First-principles data

crystal	space group	system	method	volume per atom [Å^3/atom]
MgRuIn	Amm2	biaxial ε∥ = -1.2%, (001) plane	r²SCAN	16.8